Calculated properties

Within r2SCAN, SnGeS2 (Pmn21) is found to have an avg. in-plane mh* from r2SCAN of 0.27 m₀.